r²SCAN predicts that Ba2LaNbO6 (C2/m) has a volume of the unit cell of 323.8 Å³, a number of formula units Z of 2 and a volume per atom of 16.19 Å³. GGA-PBE gives Ta (Im-3m) a unit-cell volume of 36.63 Å³ and a number of atoms in the cell of 2. r²SCAN predicts that CuO (P42/mmc) has a cell volume (Z = 2) of 43.04 Å³. SevenNet-l3i5 (machine-learned potential) gives SnSi5C4Ge2 (Cm) a cell volume of 349.7 Å³, a number of formula units Z of 2 and a volume per atom of 14.57 Å³. PBE+D3(BJ) gives WMoS2Se2 (P3m1) a volume of the unit cell of 110.9 Å³ and a number of formula units Z of 1. GGA-PBEsol predicts that Ru3Ir (Imm2) has a unit-cell volume of 107.8 Å³, a number of atoms in the cell of 8 and a volume per atom of 13.48 Å³. r²SCAN predicts that Co2Rh2Ir3 (C2/m) has a volume of the unit cell of 185.1 Å³ and a number of atoms in the cell of 14. r²SCAN gives Sc4Se3S (P-3m1) a unit cell volume of 157.0 Å³, a number of formula units Z of 1 and a volume per atom of 19.63 Å³.